DFT results

W₂S₃Se (Pmc2₁), free-standing 2D crystal, 2 monolayers
functional: SevenNet-0+D3(BJ) (machine-learned potential)
cleaving energy: 0.5 J/m²